Calculated properties

* Ba3BN3 (P212121, orthorhombic), temperature: 900, bands: hse06, carriers: electrons, doping: 19: AMSET without the carriers' screening of phonons (r2SCAN's bands fitted to HSE06's, with spin-orbit coupling) Seebeck coefficient calculated with AMSET at 900 K and an electron concentration of 10¹⁹ cm⁻³ -315 uV/K, maximum n-type power factor at 900 K (AMSET) 1.9 μW/(cm K²), peak n-type thermoelectric power factor S²σ at 900 K along the most favorable axis, from AMSET 2.2 μW/(cm K²), AMSET n-type PF_best/PF_worst at 900 K and the optimal doping for the best axis 1.4, peak dimensionless figure of merit for electron carriers at 900 K with an assumed phonon thermal conductivity κph 0.15
* CuPt-ordered GaAlAs2 (R3m): AMSET without the carriers' screening of phonons (r2SCAN's bands fitted to HSE06's, with spin-orbit coupling) Seebeck coefficient calculated with AMSET at 900 K and an electron concentration of 10¹⁹ cm⁻³ -280 uV/K, Fröhlich scattering rate for electrons in the pristine material at 900 K 32.6 per ps, fraction of electron scattering due to polar phonons in the pure crystal at 900 K 85 %, σ (AMSET, ne = 10¹⁹ cm⁻³, T = 900 K) 246 S/cm